compound  symmetry  functional  result
MgTaAg6  P4/mmm  SevenNet-0 (machine-learned potential)  cell volume V (Z = 1) 143.8 Å³
Mo2WTaP4  Fmm2, No. 42  HSE06 hybrid DFT  cell volume V 463.8 Å³; number of atoms in the cell 32
Bi$_2$Ru  #12  TM  cell volume V (12 atoms) 295.7 Å³; volume per atom 24.64 Å³
RuLaCa$_2$O$_6$  #12  GGA-PBEsol  cell volume V 273.5 Å³; number of formula units Z 2
AlVNi$_2$  #225  r2SCAN meta-GGA  cell volume V 189.9 Å³; number of formula units Z 4; volume per atom 11.87 Å³
IrPtSn4  P4/mmm  GGA-PBEsol  cell volume V 130.4 Å³; number of formula units Z 1
CsClF$_4$  #71  r2SCAN+rVV10  cell volume V 429.4 Å³; number of formula units Z 4
VNbHf$_2$N$_4$  #8  r2SCAN meta-GGA  cell volume V 174.3 Å³; number of atoms in the cell 16
AlAg  #65  GGA-PBEsol  cell volume V 65.67 Å³; number of formula units Z 2; volume per atom 16.42 Å³
Na3Y2Th  P-3m1  r2SCAN meta-GGA  cell volume V (Z = 1) 206.3 Å³; volume per atom 34.38 Å³
Pd$_{13}$Ca$_3$Sb$_2$  #123  r2SCAN meta-GGA  cell volume V (Z = 1) 319.7 Å³
Mo$_2$TaSi$_6$  #21  MACE-MPA-0 (machine-learned potential)  cell volume V 248.6 Å³; number of atoms in the cell 18
YbClF  #129  r2SCAN meta-GGA  cell volume V (6 atoms) 103.0 Å³
Te$_2$O$_2$I$_7$Br  #1  r2SCAN+rVV10  cell volume V (12 atoms) 449.5 Å³
Zn$_2$NbHf  #225  WC  cell volume V (16 atoms) 263.0 Å³
LaMnO3  Pnma  r2SCAN meta-GGA  cell volume V (Z = 4) 240.4 Å³